DFT results

Within DFT-r2SCAN, Ag2F14MgZr2 (C2/m, No. 12) is found to have an elastic constant C11 of 155 GPa, an elastic constant C12 of 30.3 GPa, an elastic constant C13 of 56.3 GPa, an elastic constant C22 of 203 GPa, an elastic constant C23 of 54.2 GPa and an elastic constant C33 of 96.9 GPa. Within DFT-r2SCAN, Sr2Cu3AgSb4 (P-4m2) is found to have an elastic constant C11 of 88.4 GPa, an elastic constant C12 of 53.1 GPa, an elastic constant C13 of 51.3 GPa, an elastic constant C33 of 96.2 GPa, an elastic constant C44 of 26.2 GPa and an elastic constant C66 of 26.3 GPa. Within DFT-r2SCAN, V2Zn (Fmmm) is found to have an elastic constant C11 of 245 GPa, an elastic constant C12 of 152 GPa, an elastic constant C13 of 109 GPa, an elastic constant C22 of 257 GPa, an elastic constant C23 of 76.4 GPa and an elastic constant C33 of 302 GPa. Within DFT-r2SCAN, Mn3TiSe6 (R3) is found to have an elastic constant C11 of 104 GPa, an elastic constant C12 of 52.9 GPa, an elastic constant C13 of 51.8 GPa, an elastic constant C33 of 101 GPa, an elastic constant C44 of 24.7 GPa and an elastic constant C14 of -3.0 GPa. Within DFT-r2SCAN, AlCr2MnSe6 (R3, No. 146) is found to have an elastic constant C15 of -8.7 GPa. CRu2SiY (Cmcm, No. 63) was studied in DFT-r2SCAN, where its elastic constant C44 equals 68.8 GPa, its elastic constant C55 equals 110 GPa and its elastic constant C66 equals 81.7 GPa. Within r²SCAN+rVV10 and r²SCAN, CdSbP (C2) is found to have an elastic constant C11 of 78.6 GPa, an elastic constant C12 of 33.5 GPa, an elastic constant C13 of 27.3 GPa, an elastic constant C22 of 78.8 GPa, an elastic constant C23 of 9.1 GPa and an elastic constant C33 of 86.0 GPa. CrLaN4Y (P21/m, No. 11) was studied in DFT-r2SCAN, where its elastic constant C11 equals 203 GPa, its elastic constant C12 equals 58.5 GPa, its elastic constant C13 equals 97.1 GPa, its elastic constant C22 equals 139 GPa, its elastic constant C23 equals 70.4 GPa and its elastic constant C33 equals 251 GPa. Within DFT-r2SCAN, ZrFe5 (P6/mmm) is found to have an elastic constant C11 of 261 GPa, an elastic constant C12 of 91.3 GPa, an elastic constant C13 of 87.2 GPa, an elastic constant C33 of 315 GPa and an elastic constant C44 of 76.6 GPa. Ca2GaSn (Amm2) was studied in DFT-r2SCAN, where its elastic constant C44 equals 20.7 GPa, its elastic constant C55 equals 34.7 GPa and its elastic constant C66 equals 38.3 GPa. Within DFT-r2SCAN, NaVO2F2 (P21) is found to have an elastic constant C44 of 9.4 GPa, an elastic constant C55 of 12.4 GPa, an elastic constant C66 of 48.8 GPa, an elastic constant C15 of 5.4 GPa, an elastic constant C25 of 4.2 GPa and an elastic constant C35 of -10.1 GPa. Within r²SCAN+rVV10, C22H24O4S2 (P-1) is found to have an elastic constant C11 of 20.2 GPa, an elastic constant C12 of 5.7 GPa, an elastic constant C13 of 14.6 GPa, an elastic constant C22 of 19.6 GPa, an elastic constant C23 of 8.5 GPa and an elastic constant C33 of 24.0 GPa. Within DFT-r2SCAN, Ti6Zn5In (Immm) is found to have an elastic constant C44 of 102 GPa, an elastic constant C55 of 77.1 GPa and an elastic constant C66 of 103 GPa. double perovskite Ca2MgO6Te was studied in DFT-r2SCAN, where its elastic constant C46 equals 1.1 GPa. CeSiBO5 (P31) was studied in r²SCAN+U, where its elastic constant C11 equals 243 GPa, its elastic constant C12 equals 91.1 GPa, its elastic constant C13 equals 116 GPa, its elastic constant C33 equals 278 GPa, its elastic constant C44 equals 72.5 GPa and its elastic constant C14 equals -3.8 GPa. La4Pt2Rh (C2/m, No. 12) was studied in DFT-r2SCAN, where its elastic constant C11 equals 57.4 GPa, its elastic constant C12 equals 37.6 GPa, its elastic constant C13 equals 30.0 GPa, its elastic constant C22 equals 84.8 GPa, its elastic constant C23 equals 41.2 GPa and its elastic constant C33 equals 76.9 GPa. Within r²SCAN+U, CuMn4O8 (C2/m, No. 12) is found to have an elastic constant C11 of 116 GPa, an elastic constant C12 of 37.0 GPa, an elastic constant C13 of 0.0 GPa, an elastic constant C22 of 340 GPa, an elastic constant C23 of 49.0 GPa and an elastic constant C33 of 173 GPa. Within DFT-r2SCAN, Mg2Au2Zn (Immm) is found to have an elastic constant C11 of 141 GPa, an elastic constant C12 of 111 GPa, an elastic constant C13 of 49.8 GPa, an elastic constant C22 of 142 GPa, an elastic constant C23 of 56.2 GPa and an elastic constant C33 of 102 GPa. Within DFT-r2SCAN, Ga2InSc6 (Immm, No. 71) is found to have an elastic constant C44 of 42.3 GPa, an elastic constant C55 of 60.1 GPa and an elastic constant C66 of 61.8 GPa. Within DFT-r2SCAN, CuIr2Zr (P4/mmm, No. 123) is found to have an elastic constant C11 of 345 GPa, an elastic constant C12 of 166 GPa, an elastic constant C13 of 189 GPa, an elastic constant C33 of 334 GPa, an elastic constant C44 of 115 GPa and an elastic constant C66 of 136 GPa. ZrGa2Al (I-4m2) was studied in DFT-r2SCAN, where its elastic constant C11 equals 198 GPa, its elastic constant C12 equals 105 GPa, its elastic constant C13 equals 45.1 GPa, its elastic constant C33 equals 212 GPa, its elastic constant C44 equals 89.3 GPa and its elastic constant C66 equals 133 GPa. CsWCl6 (C2/c) was studied in r²SCAN+U+rVV10, where its elastic constant C46 equals 1.1 GPa. Within DFT-r2SCAN, lead dioxide (PbO2) (C2/m, No. 12) is found to have an elastic constant C46 of -3.0 GPa. Y2ZnRhO6 (P21/c) was studied in DFT-r2SCAN, where its elastic constant C46 equals 3.6 GPa. Within r²SCAN+rVV10, MgSn4Se5 (R-3m) is found to have an elastic constant C11 of 93.6 GPa, an elastic constant C12 of 34.3 GPa, an elastic constant C13 of 44.7 GPa, an elastic constant C33 of 86.4 GPa, an elastic constant C44 of 44.9 GPa and an elastic constant C14 of 14.8 GPa. Within DFT-r2SCAN, NP3S4Y8 (R-3m, No. 166) is found to have an elastic constant C11 of 187 GPa, an elastic constant C12 of 48.4 GPa, an elastic constant C13 of 62.6 GPa, an elastic constant C33 of 162 GPa, an elastic constant C44 of 81.7 GPa and an elastic constant C14 of -21.6 GPa. SrCaZn4 (Imm2) was studied in DFT-r2SCAN, where its elastic constant C11 equals 98.5 GPa, its elastic constant C12 equals 17.7 GPa, its elastic constant C13 equals 34.5 GPa, its elastic constant C22 equals 79.9 GPa, its elastic constant C23 equals 28.3 GPa and its elastic constant C33 equals 62.8 GPa. B3V (Amm2, No. 38) was studied in DFT-r2SCAN, where its elastic constant C11 equals 553 GPa, its elastic constant C12 equals 110 GPa, its elastic constant C13 equals 100 GPa, its elastic constant C22 equals 694 GPa, its elastic constant C23 equals 109 GPa and its elastic constant C33 equals 706 GPa. Within DFT-r2SCAN, Co2Mg3Nd4 (P2/m, No. 10) is found to have an elastic constant C44 of 32.4 GPa, an elastic constant C55 of 27.5 GPa, an elastic constant C66 of 25.9 GPa, an elastic constant C15 of 3.5 GPa, an elastic constant C25 of 2.3 GPa and an elastic constant C35 of -0.7 GPa. Within DFT-r2SCAN, Y2Rh2Ag (P4/mbm) is found to have an elastic constant C11 of 140 GPa, an elastic constant C12 of 91.3 GPa, an elastic constant C13 of 90.6 GPa, an elastic constant C33 of 131 GPa, an elastic constant C44 of 38.6 GPa and an elastic constant C66 of 35.2 GPa. Co5KS8 (C2/m, No. 12) was studied in DFT-r2SCAN, where its elastic constant C11 equals 150 GPa, its elastic constant C12 equals 51.5 GPa, its elastic constant C13 equals 45.9 GPa, its elastic constant C22 equals 206 GPa, its elastic constant C23 equals 56.9 GPa and its elastic constant C33 equals 132 GPa. PtRh5 (Cmmm, No. 65) was studied in DFT-r2SCAN, where its elastic constant C11 equals 434 GPa, its elastic constant C12 equals 204 GPa, its elastic constant C13 equals 205 GPa, its elastic constant C22 equals 431 GPa, its elastic constant C23 equals 205 GPa and its elastic constant C33 equals 434 GPa.